first-order quasi-harmonic phonons in HSE06 (with r2SCAN's k-mesh correction) run on CuPt-ordered AlGaAs₂ finished: KR (300 K, HSE06) = 72.3 GPa, mean linear thermal expansivity αV/3 at 300 K from HSE06 = 5.1 ×10⁻⁶ K⁻¹, Grüneisen γ (300 K, HSE06) = 0.68, isobaric molar heat capacity at 300 K using the HSE06 hybrid functional = 90.4 J/(mol K), HSE06 thermal pressure coefficient at 300 K = 1.11 MPa/K, HSE06 volume at 300 K including vibrational effects = 23.08 Å^3/atom
first-order quasi-harmonic phonons in HSE06 (with r2SCAN's k-mesh correction) run on calcium-ferrite-type CaGa2O4 (space group Pnma) finished: KR (300 K, HSE06) = 178.4 GPa, linear expansion coefficient α averaged over 300–1000 K with the HSE06 hybrid functional = 11.32 ×10⁻⁶ K⁻¹, mean linear thermal expansivity αV/3 at 300 K from HSE06 = 9.7 ×10⁻⁶ K⁻¹, Grüneisen γ (300 K, HSE06) = 1.71, isobaric molar heat capacity at 300 K using the HSE06 hybrid functional = 137.2 J/(mol K), HSE06 thermal pressure coefficient at 300 K = 5.31 MPa/K
first-order quasi-harmonic phonons in HSE06 (with r2SCAN's k-mesh correction) run on CaLaMgTaO6 (space group Pc) finished: KR (300 K, HSE06) = 144.5 GPa, linear expansion coefficient α averaged over 300–1000 K with the HSE06 hybrid functional = 10.5 ×10⁻⁶ K⁻¹, mean linear thermal expansivity αV/3 at 300 K from HSE06 = 9.1 ×10⁻⁶ K⁻¹, Grüneisen γ (300 K, HSE06) = 1.52, isobaric molar heat capacity at 300 K using the HSE06 hybrid functional = 200 J/(mol K), HSE06 thermal pressure coefficient at 300 K = 4.01 MPa/K
first-order quasi-harmonic phonons in HSE06 (with r2SCAN's k-mesh correction) run on ZnGaAlO4 (space group Imma) finished: KR (300 K, HSE06) = 195.4 GPa, mean linear thermal expansivity αV/3 at 300 K from HSE06 = 6.3 ×10⁻⁶ K⁻¹, Grüneisen γ (300 K, HSE06) = 1.24, isobaric molar heat capacity at 300 K using the HSE06 hybrid functional = 126.7 J/(mol K), HSE06 thermal pressure coefficient at 300 K = 3.70 MPa/K, HSE06 volume at 300 K including vibrational effects = 9.99 Å^3/atom
first-order quasi-harmonic phonons in HSE06 (with r2SCAN's k-mesh correction) run on Sc₂Ba₂O₅ (space group Pbam, no. 55) finished: KR (300 K, HSE06) = 103.3 GPa, linear expansion coefficient α averaged over 300–1000 K with the HSE06 hybrid functional = 12.3 ×10⁻⁶ K⁻¹, mean linear thermal expansivity αV/3 at 300 K from HSE06 = 11.2 ×10⁻⁶ K⁻¹, Grüneisen γ (300 K, HSE06) = 1.61, isobaric molar heat capacity at 300 K using the HSE06 hybrid functional = 189.9 J/(mol K), HSE06 thermal pressure coefficient at 300 K = 3.55 MPa/K
first-order quasi-harmonic phonons in HSE06 (with r2SCAN's k-mesh correction) run on GaDy₃S₆ (space group Cmc2₁, no. 36) finished: KR (300 K, HSE06) = 66.2 GPa, linear expansion coefficient α averaged over 300–1000 K with the HSE06 hybrid functional = 11.1 ×10⁻⁶ K⁻¹, mean linear thermal expansivity αV/3 at 300 K from HSE06 = 10.5 ×10⁻⁶ K⁻¹, Grüneisen γ (300 K, HSE06) = 1.29, isobaric molar heat capacity at 300 K using the HSE06 hybrid functional = 231 J/(mol K), HSE06 thermal pressure coefficient at 300 K = 2.14 MPa/K
first-order quasi-harmonic phonons in HSE06 (with r2SCAN's k-mesh correction) run on CaCl₂ (calcium dichloride) (space group Pbcn, no. 60) finished: KR (300 K, HSE06) = 28.6 GPa, linear expansion coefficient α averaged over 300–1000 K with the HSE06 hybrid functional = 15.0 ×10⁻⁶ K⁻¹, mean linear thermal expansivity αV/3 at 300 K from HSE06 = 14.2 ×10⁻⁶ K⁻¹, Grüneisen γ (300 K, HSE06) = 0.90, isobaric molar heat capacity at 300 K using the HSE06 hybrid functional = 72.0 J/(mol K), HSE06 thermal pressure coefficient at 300 K = 1.25 MPa/K; vs experimental value: CaCl2 (Pnnm): linear thermal expansion coefficient 22.3 10⁻⁶/K (300 to 463 K), heat capacity 72.59 J/(mol K)
first-order quasi-harmonic phonons in HSE06 (with r2SCAN's k-mesh correction) run on double perovskite TaLa₂NaO₆ finished: KR (300 K, HSE06) = 89.6 GPa, linear expansion coefficient α averaged over 300–1000 K with the HSE06 hybrid functional = 12.6 ×10⁻⁶ K⁻¹, mean linear thermal expansivity αV/3 at 300 K from HSE06 = 11.4 ×10⁻⁶ K⁻¹, Grüneisen γ (300 K, HSE06) = 1.34, isobaric molar heat capacity at 300 K using the HSE06 hybrid functional = 206 J/(mol K), HSE06 thermal pressure coefficient at 300 K = 3.24 MPa/K